formula, space group, method, remark, result
CdRb2F2I2, "I4/mmm, No. 139", BEEF-vdW, -, unit cell volume 445.0 Å³; number of atoms in the cell 14
ZnCd3Te4, "P-43m, No. 215", r2SCAN+rVV10, -, unit cell volume (8 atoms) 263.0 Å³
ZnCaO2, "R-3m, No. 166", GGA-PBEsol, -, "unit cell volume (hexagonal axes, 12 atoms) 188.2 Å³; volume per atom 15.68 Å³"
Cr3Al2N6, "P6322, No. 182", r2SCAN meta-GGA, -, unit cell volume 184.6 Å³; number of formula units Z 2
La2O6S, "I-42m, No. 121", GGA-PBE, -, unit cell volume (18 atoms) 272.3 Å³
Zr2TlN2, "I4/mmm, No. 139", r2SCAN+rVV10, -, unit cell volume (Z = 2) 165.3 Å³
Mo6SiAs, "Pm-3, No. 200", LAK, -, unit cell volume 122.3 Å³; number of atoms in the cell 8; volume per atom 15.29 Å³
Zr3Zn2O8, "C2/m, No. 12", rigid-ion Morse (force field), -, unit cell volume 336.9 Å³; number of formula units Z 2; volume per atom 12.96 Å³
Zn3SSeTe, "Imm2, No. 44", r2SCAN meta-GGA, -, unit cell volume (12 atoms) 281.5 Å³
AlZnYCa, "P4mm, No. 99", r2SCAN meta-GGA, -, unit cell volume 96.12 Å³; number of atoms in the cell 4
Bi3PbTe6, "R-3m, No. 166", r2SCAN+rVV10, -, "unit cell volume (hexagonal axes, Z = 6) 2066 Å³; volume per atom 34.43 Å³"
antifluorite Li2S, -, GGA-PBEsol, doubtful, unit cell volume 180.9 Å³; number of atoms in the cell 12
B1 HfC, -, PBE+SOC, -, unit cell volume 100.3 Å³; number of formula units Z 4
V2NbFrO8, "P-3m1, No. 164", r2SCAN+U, -, unit cell volume (Z = 1) 229.6 Å³
2H-InAgO2, "P63/mmc, No. 194", DFT-LDA, -, unit cell volume (Z = 2) 112.8 Å³
Be2CuRh, "P4/mmm, No. 123", r2SCAN meta-GGA, -, unit cell volume (Z = 1) 40.24 Å³